Simulation summary

Crystal & Symmetry & Method & Result \\
\hline
monoclinic Tl$_{4}$Sn$_{5}$Sb$_{8}$Se$_{24}$ & C2/m & r2SCAN+rVV10 & solar-weighted absorptance of an optically thick sample 60 %; daylight transmittance of a 10 nm film 29 %; bandwidth of hyperbolic dispersion 0.00 eV; average interband contribution to Im(ε) in the 800–2500 nm range 4.2 \\
hexagonal TiCoIn & P$\bar{6}$2m & r2SCAN meta-GGA & G 40.5 GPa; Young's modulus (Y) 110 GPa; Poisson's ratio 0.36; mass density 7.79 g cm⁻³; inverse volume compressibility 130 GPa; universal elastic anisotropy (A$_{U}$) 2.5 \\
BaWF6 & C2/m & r2SCAN+U & VB effective density of states at 300 K 4e+20 cm⁻³; VB1–VB2 splitting in the spin channel of the VBM 0.09 eV \\
La6Ru2Ag & C2/m & r2SCAN meta-GGA & elastic constant C$_{11}$ 57.9 GPa; elastic constant C$_{12}$ 43.7 GPa; elastic constant C$_{13}$ 23.9 GPa; elastic constant C$_{22}$ 66.3 GPa; elastic constant C$_{23}$ 23.4 GPa; elastic constant C$_{33}$ 80.6 GPa \\